Simulation summary

| Crystal | Symmetry | Case | Functional | Frequency at 50% cumulative lattice thermal conductivity for 100 nm grains [cm⁻¹] | Frequency at 90% cumulative lattice thermal conductivity for 100 nm grains [cm⁻¹] |
|---|---|---|---|---|---|
| MgHgCd2S4 | I-42m | at 300 K | r2SCAN+rVV10 | 45 | 98 |
| scandium(III) telluride | #12 | at 600 K | r2SCAN+rVV10 | 45 | 119 |